{"formula": "La₄O₄S₃", "sg": "Amm2", "xc": "DFT (r2SCAN)", "remark": "signs depend on the cell's orientation", "NLO coefficient d31 [pm/V]": -7.34, "NLO coefficient d33 [pm/V]": -2.47, "NLO coefficient d32 [pm/V]": 0.37}
{"formula": "HgGeS", "sg": "P3m1", "xc": "DFT (r2SCAN)", "remark": "signs depend on the cell's orientation", "NLO coefficient d22 [pm/V]": -61.3, "NLO coefficient d31 [pm/V]": 5.18, "NLO coefficient d33 [pm/V]": -4.33}
{"formula": "rhombohedral tricalcium silicate", "sg": "R3m", "xc": "DFT (r2SCAN)", "remark": "signs depend on the cell's orientation", "NLO coefficient d33 [pm/V]": -0.38, "NLO coefficient d22 [pm/V]": -0.25, "NLO coefficient d31 [pm/V]": 0.22}
{"formula": "CsBe2(BO3)F2", "sg": "R32", "xc": "DFT (r2SCAN)", "remark": "signs depend on the cell's orientation", "NLO coefficient d11 [pm/V]": 0.50}
{"formula": "rhombohedral indium monoselenide", "xc": "DFT (r2SCAN)", "remark": "signs depend on the cell's orientation", "NLO coefficient d22 [pm/V]": 38.6, "NLO coefficient d33 [pm/V]": 12.9, "NLO coefficient d31 [pm/V]": 0.30}
{"formula": "LaY7O12", "sg": "I212121", "xc": "DFT (r2SCAN)", "remark": "signs depend on the cell's orientation", "NLO coefficient d14 [pm/V]": 0.34}
{"formula": "Ta₂LaSrO₃N₃", "sg": "P1", "xc": "DFT (r2SCAN)", "remark": "signs depend on the cell's orientation", "NLO coefficient d33 [pm/V]": -56.0, "NLO coefficient d32 [pm/V]": -14.6, "NLO coefficient d31 [pm/V]": -13.0, "NLO coefficient d13 [pm/V]": 9.24, "NLO coefficient d11 [pm/V]": 6.31, "NLO coefficient d14 [pm/V]": -5.64}
{"formula": "phospham", "sg": "P2₁2₁2₁", "xc": "DFT (r2SCAN)", "remark": "signs depend on the cell's orientation", "NLO coefficient d14 [pm/V]": -3.65}